Simulation summary

Q: What does DFT (r2SCAN) give for CaMgSc4O8 (space group R3m, rhombohedral)?
A: The quadrupole coupling size (Mg) is 3.02 MHz and the highest NQR line (Mg) is 0.905 MHz.

Task: estimate the r²SCAN shifted to the HSE06 gap result for Na2Cu5Si4O14 (space group P-1, triclinic).
Answer: refractive index at long wavelengths 1.73, electronic permittivity 2.99, refractive index at 589 nm 1.76, birefringence at long wavelengths 0.141, birefringence at 589 nm 0.165 and Abbe number 27

Q: What does DFT (r2SCAN) give for TiIn2Sn (space group P-62m, hexagonal)?
A: The volume is 22.5 Å³ per atom.

Task: estimate the DFT (r2SCAN) result for Ni12Sn3Te (space group P4/mmm).
Answer: field gradient Vzz (Te) 4.70 ×10²¹ V/m² and field gradient's asymmetry (Te) 0.00

Task: estimate the DFT (r2SCAN) result for Pd8CuAl2 (space group C2/m).
Answer: shear modulus 49.1 GPa, Young's modulus 134 GPa, Poisson ratio 0.37, density 10.2 g/cm³, hydrostatic bulk modulus 172 GPa and universal anisotropy index 1.7

Task: estimate the r²SCAN+rVV10 result for BaCaSbI (space group R-3m, rhombohedral).
Answer: mean electron effective mass 0.62 electron masses

Q: What does r²SCAN+rVV10 give for C11H12F3NO2 (space group P2_1, monoclinic)?
A: The nearest neighbours (C–H) is 1.08 Å, the nearest neighbours (O–N) is 1.26 Å, the nearest neighbours (C–F) is 1.34 Å, the nearest neighbours (C–C) is 1.39 Å and the nearest neighbours (C–O) is 1.41 Å.

Task: estimate the r²SCAN+rVV10 result for K4OI2 (space group I4/mmm).
Answer: mean Bader charge (K) 0.79 e, mean Bader charge (O) -1.52 e and mean Bader charge (I) -0.83 e

Q: What does DFT (r2SCAN) give for Bi2Ta6O19 (space group P6_3/mcm, hexagonal)?
A: The field gradient Vzz (Bi) is 7.89 ×10²¹ V/m², the field gradient's asymmetry (Bi) is 0.00, the quadrupole coupling size (Bi) is 80.5 MHz, the highest NQR line (Bi) is 13.4 MHz, the field gradient Vzz (Ta) is 26.2 ×10²¹ V/m² and the field gradient's asymmetry (Ta) is 0.34.

Task: estimate the r²SCAN+rVV10 result for tetragonal CdZnTe2 (001) [zincblende (100)] deposited on cuprite Cu2O (110).
Answer: shortest distance across 1.94 Å

Task: estimate the DFT (r2SCAN) result for YNi6Ge4 (space group P-6m2, hexagonal).
Answer: bulk modulus 164 GPa

Q: What does r²SCAN+U give for BaNi2Cl6 (space group Pnma)?
A: The volume is 23.7 Å³ per atom.

Task: estimate the r²SCAN+rVV10 result for Fr2VSe2S (space group C2/m).
Answer: formation energy -1.30 eV per atom

Q: What does r²SCAN shifted to the HSE06 gap give for Ag2Ga2TeS3 (space group C2, monoclinic)?
A: The refractive index at long wavelengths is 2.59, the electronic permittivity is 6.69, the refractive index at 589 nm is 2.89, the birefringence at long wavelengths is 0.090, the birefringence at 589 nm is 0.122 and the onset of direct absorption at 1 per μm is 2.06 eV.

Task: estimate the hybrid DFT (HSE06) result for N 1s core-level photoemission in BaSi7N10 (space group Pc, monoclinic).
Answer: binding energy from the valence band top 394.90 eV

Task: estimate the PBEsol+DMFT at 600 K with a fixed double counting result for Y3Ni6Ga2 (space group Im-3m, cubic).
Answer: magnetic ions' share of the states at the poorer edge of the gap by DMFT, taken as 0 if there is no gap or a wide band sets it 0.00 %

Task: estimate the hybrid DFT (HSE06) result for Pb4Cd2SeS3Te2 (space group Cm, monoclinic) (remark: doubtful: it includes the strain energy of another functional's geometry).
Answer: energy of mixing from Pb2CdSe2Te and Pb2CdS2Te in the P3m1 structure 3.385 meV/atom

Q: What does PET-OMAD-S+D3(BJ) (machine-learned potential) give for Hg6ZnCd5Se4Te8 (space group Fmm2, orthorhombic) ([100], [010] shear strain component = +1.2%)?
A: The energy relative to the unstrained cell is 0.101 meV/atom and the shear stress is 0.085 GPa.

Q: What does DFT (r2SCAN) give for Y2ScIn3 (space group P4/mmm)?
A: The interband ε2 (0.5 eV) is 31, the interband ε2 (0.75 eV) is 38, the interband ε2 (1 eV) is 35, the interband ε2 (1.25 eV) is 39, the interband ε2 (1.5 eV) is 33 and the interband ε2 (2 eV) is 22.

Q: What does r²SCAN+rVV10 shifted to the HSE06 gap give for Na2Ca3Br6Cl2 (space group R-3m, rhombohedral)?
A: The refractive index at long wavelengths is 1.68, the electronic permittivity is 2.83, the refractive index at 589 nm is 1.71, the birefringence at long wavelengths is 0.002, the birefringence at 589 nm is 0.002 and the Abbe number is 37.

Task: estimate the DFT (PBEsol) result for Sc4S3O3 (space group C2, monoclinic) (lattice parameters set to Ti4S3O3 values).
Answer: mean distance to the nearest neighbour 2.104 Å and mean distance from the Sc site to its 6 nearest neighbours 2.222 Å

Task: estimate the hybrid DFT (HSE06) result for Mg2Sr (space group I41/amd).
Answer: density of states within about 0.4 eV of the Fermi level 0.648 states/eV per atom

Task: estimate the DFT (r2SCAN) result for Cs2Rb4Au2O (space group I4/mmm, tetragonal).
Answer: electrons outside the atoms per formula unit 0.03

Q: What does r²SCAN+U give for SrNi2(PO4)2 (space group P-1, triclinic)?
A: The shear modulus is 47.6 GPa, the Young's modulus is 121 GPa, the Poisson ratio is 0.28, the density is 4.37 g/cm³, the hydrostatic bulk modulus is 83.6 GPa and the universal anisotropy index is 0.99.